{"compound": "Tb2NiAsP", "space_group": "P63/mmc, #194", "method": "PBEsol, quasi-harmonic to first order, at constant pressure, with the electrons' part, if any", "PBEsol specific heat at constant pressure at 300 K [J/(mol K)]": 119.5}
{"compound": "DyThN2", "space_group": "R-3m, #166", "method": "PBEsol, quasi-harmonic to first order, at constant pressure, with the electrons' part, if any", "PBEsol specific heat at constant pressure at 300 K [J/(mol K)]": 89.2}
{"compound": "LiCuAl", "space_group": "P-62m, #189", "method": "PBEsol, quasi-harmonic to first order, at constant pressure", "PBEsol specific heat at constant pressure at 300 K [J/(mol K)]": 68.1}
{"compound": "YTh2S", "space_group": "R3m, #160", "method": "PBEsol, quasi-harmonic to first order, at constant pressure", "PBEsol specific heat at constant pressure at 300 K [J/(mol K)]": 98.8}